r²SCAN gives CaAg$_2$P$_2$ in I4/mmm, #139 an avg. Bader charge (Ca) of 1.47 e, an avg. Bader charge (Ag) of 0.05 e and an avg. Bader charge (P) of -0.78 e.

r2SCAN+rVV10 gives Rb$_2$Ac$_2$NpS$_6$ in C2/m, #12 an electron effective mass along [010] of 5.0 mₑ and an electron effective mass at 2° from the a axis of 7.8 mₑ.